Calculated properties

| Crystal | Symmetry | Case | Theory | Result |
|---|---|---|---|---|
| ordered W0.25Mo0.75B | Imm2 | - | r2SCAN meta-GGA | volume 10.3 Å³/atom |
| cesium potassium titanium fluoride (Cs2KTiF6) | Immm | - | HSE06 hybrid DFT | calculated minimum direct energy gap 3.26 eV |
| rubidium copper aluminum fluoride (RbCuAlF6) | Pnma | - | r2SCAN+U | average Bader charge of Rb 0.93 e; average Bader charge of Cu 1.48 e; average Bader charge of Al 2.64 e; average Bader charge of F -0.84 e |
| neodymium iridium germanide (NdIrGe2) | Immm | 193Ir Mössbauer spectroscopy | r2SCAN meta-GGA | Ir isomer shift δ (vs. Ir metal) 0.09 mm/s |